Ba2Co(BO3)2 (C2/m)
functional: r2SCAN+U
shear modulus: 29.9 GPa
E: 78.5 GPa
ν: 0.31
density: 5.09 g/cc
bulk modulus: 58.2 GPa
elastic anisotropy index Aᵁ: 2.1